1. a-Se53Ge38In9: r2SCAN+rVV10 (remark: a learned potential made the glass) vibrational entropy at 300 K 4.93 k_B per atom, zero-point energy 25.2 meV/atom
2. amorphous Ge11Se81Te8: r2SCAN+rVV10 (remark: a learned potential made the glass) vibrational entropy at 300 K 5.27 k_B per atom, zero-point energy 24.9 meV/atom